Computed values

| formula | space group | system | method | μ_n computed using full matrix elements [cm² V⁻¹ s⁻¹] |
|---|---|---|---|---|
| monoclinic GeInO3 | C2/m | carriers: electrons | full matrix elements in PBEsol, on HSE06's bands | 96 |